Computed values

AgCoF5 (C2/c, monoclinic) / r2SCAN+U / maximal altermagnetic spin-splitting energy: 0.11 eV / mean altermagnetic spin-splitting energy ⟨ΔE⟩: 0.021 eV / E(lowest non-altermagnetic order) − E(lowest altermagnetic order): 12.7 meV per magnetic atom